Simulation summary

[r2SCAN] Mg4WRh5 (P4/mmm): L* (CIELAB colour) = 79, CIELAB a* = 0.00, yellowness (b*) = 4, C* (CIELAB color) = 4
[r²SCAN+rVV10 shifted to the HSE06 gap] C13H18N2O3Sn (P-1): photon energy hν at the 1 per micron onset of direct absorption = 3.04 eV, computed optical absorption onset relative to Eg = 0.01 eV, photon energy hν at the 10 per micron onset of direct absorption = 3.07 eV, optical absorption coefficient for vertical transitions at a wavelength of 589 nm = 0.00 per μm, photovoltaic efficiency limit of a 0.5 μm film from direct optical transitions = 3.9 %